First-principles data

crystal  symmetry  method  bulk modulus B [GPa]  experimental value
Sc2MnGe2  P4/mbm  DFT (r2SCAN)  89  -
Rh3CuIn2  P4/mmm  DFT (r2SCAN)  183  -
TeF6  Pnma  r2SCAN+rVV10  14  -
Cr2P3  C2/m  DFT (r2SCAN)  96  -
Y4Ru3Pd  P4/mmm  PET-OMat-S (machine-learned potential)  105  -
HfTeS  C2/m  DFT-PBEsol  24  -
Nb2CrPt9  P4/mmm  DFT (r2SCAN)  249  -
Ca2MgPt3Al4  P-4m2  DFT (r2SCAN)  94  -
Na2TaNbO4  Pmma  r2SCAN+rVV10  171  -
BiSe2  C2/m  r2SCAN+rVV10  32  -
CdInSbTe  R3m  r2SCAN+rVV10  39  -
MgAl2GeN4  I-42m  SevenNet-0 (machine-learned potential)  170  -
hexagonal close-packed Tl  -  RPBE  20  bulk modulus 35.9 GPa (298 K, isothermal)
Mo2P  I4/mcm  DFT-PBEsol  257  -
TiZn3  P63/mmc  DFT (r2SCAN)  115  -
Ta7Ir6B8  P6/m  DFT (r2SCAN)  323  -
B4P2AsSb  P3m1  DFT-PBEsol  141  -
bulk Janus 2H-MoSSe  -  r2SCAN+rVV10  47  -
Mg2Ag8Sb  C2/m  DFT (r2SCAN)  85  -
ScBiO4  Cmmm  DFT-PBEsol  159  -
La2ScNiIr2Sn3  Amm2  DFT (r2SCAN)  104  -
Ba2Pd4InGe  P-3m1  DFT (r2SCAN)  59  -
SrTi2F10  C2/c  DFT (r2SCAN)  55  -
BaMgS2  Pmmn  DFT-PBEsol  53  -